First-principles data

Task: estimate the DFT-LDA result for hexagonal RbCuSe (P6_3/mmc).
Answer: unit cell volume (Z = 2) 144.4 Å³

Q: What does r2SCAN meta-GGA give for cubic RuIr3Sn8 (Pm-3m)?
A: The unit cell volume (Z = 1) is 257.3 Å³.

Q: What does HISS give for triclinic In4Si (P-1)?
A: The unit cell volume (10 atoms) is 248.9 Å³.

Q: What does HSE06 hybrid DFT give for monoclinic PdAg5 (P2/m)?
A: The unit cell volume (Z = 1) is 103.1 Å³.

Task: estimate the PBE+D3(BJ) result for TaNbS2Se2 (P3m1).
Answer: unit cell volume (6 atoms) 120.6 Å³

Task: estimate the DFT (PBEsol) result for orthorhombic Hf2Co2Zn (Immm) (remark: doubtful: it relaxed to a cell whose proportions differ from the given one's by over 8%).
Answer: unit cell volume 148.9 Å³, number of atoms in the cell 10 and volume per atom 14.89 Å³

Q: What does DFT-LDA give for tetragonal LiCo2Ge (I4/mmm)?
A: The unit cell volume is 82.51 Å³ and the number of atoms in the cell is 8.

Q: What does DFT (PBEsol) give for w-InN?
A: The unit cell volume (4 atoms) is 61.91 Å³.

Task: estimate the DFT (PBEsol) result for triclinic Li7Nb12O24 (P-1).
Answer: unit cell volume 463.2 Å³, number of formula units Z 1 and volume per atom 10.77 Å³

Task: estimate the r2SCAN+D4 result for monoclinic (SCl3)(ICl4) (Cm).
Answer: unit cell volume 546.8 Å³, number of atoms in the cell 18 and volume per atom 30.38 Å³

Task: estimate the rVV10 result for monoclinic MoZr2Se3Te3 (Cm) (remark: not the ground state).
Answer: unit cell volume (Z = 2) 497.8 Å³

Q: What does PET-MAD-S 1.6 (machine-learned potential) give for tetragonal ordered In0.5Al0.5N (I-42d)?
A: The unit cell volume (16 atoms) is 203.6 Å³.

Q: What does r2SCAN meta-GGA give for trigonal GaTi3N4 (P3m1)?
A: The unit cell volume (Z = 10) is 797.6 Å³.

Q: What does r2SCAN meta-GGA give for ZrGeH (Cmcm)?
A: The unit cell volume (12 atoms) is 161.9 Å³.

Task: estimate the r2SCAN meta-GGA result for tetragonal Mo2IrB2 (P4/mbm).
Answer: unit cell volume 112.4 Å³ and number of formula units Z 2

Q: What does PBE+D3(BJ) give for trigonal SnTiS4 (P-3m1)?
A: The unit cell volume (6 atoms) is 122.9 Å³.

Task: estimate the r2SCAN meta-GGA result for orthorhombic InS (Pnnm).
Answer: unit cell volume (8 atoms) 198.9 Å³

Task: estimate the HSE06 hybrid DFT result for tetragonal ordered In0.4Ga0.4Al0.2As (I-4m2).
Answer: unit cell volume (20 atoms) 500.7 Å³

Q: What does PET-OMat-S (machine-learned potential) give for ScZrSe (P4/nmm)?
A: The unit cell volume is 131.6 Å³ and the number of formula units Z is 2.

Q: What does PET-MAD-S 1.6 (machine-learned potential) give for monoclinic Pt3PdGe2Si2 (Pm)?
A: The unit cell volume is 125.8 Å³ and the number of formula units Z is 1.

Q: What does PET-OMat-S (machine-learned potential) give for tetragonal Sc3InN4 (I4/mmm)?
A: The unit cell volume is 190.7 Å³ and the number of formula units Z is 2.

Q: What does r2SCAN meta-GGA give for orthorhombic LaCu5Si3 (Pnma)?
A: The unit cell volume is 529.9 Å³ and the number of formula units Z is 4.

Task: estimate the revPBE result for orthorhombic Ru3NiSi8 (Cmmm) (remark: doubtful: it relaxed to a cell whose proportions differ from the given one's by over 8%).
Answer: unit cell volume 358.0 Å³ and number of formula units Z 2

Q: What does PBE0 give for rubidium-intercalated graphite (RbC8)?
A: The unit cell volume (72 atoms) is 951.1 Å³.

Q: What does DFT (PBEsol) give for LaTi2CoPd (I4mm)?
A: The unit cell volume (10 atoms) is 185.5 Å³ and the volume per atom is 18.55 Å³.

Q: What does r2SCAN meta-GGA give for hexagonal Ta3Ru3GeSi2 (P-62m)?
A: The unit cell volume (9 atoms) is 133.7 Å³.

Q: What does r2SCAN+rVV10 give for monoclinic Rb2Lu2HfO6 (Cm)?
A: The unit cell volume (22 atoms) is 371.1 Å³.

Q: What does DFT (PBEsol) give for monoclinic SmAg2Zn (C2/c)?
A: The unit cell volume (Z = 4) is 327.5 Å³.

Task: estimate the DFT-LDA result for rhombohedral Sc2CS (R3m) (remark: doubtful).
Answer: unit cell volume (hexagonal axes) 224.9 Å³, number of atoms in the cell 12 and volume per atom 18.74 Å³

Q: What does DFT (PBEsol) give for rhombohedral Y2ZnNi3 (R-3m)?
A: The unit cell volume (hexagonal axes) is 279.9 Å³, the number of atoms in the cell is 18 and the volume per atom is 15.55 Å³.

Q: What does revPBE give for B19 TiPt (Pmma)?
A: The unit cell volume (4 atoms) is 63.68 Å³.

Task: estimate the r2SCAN+rVV10 result for orthorhombic Mg2SnS4 (Cmmm).
Answer: unit cell volume (14 atoms) 281.8 Å³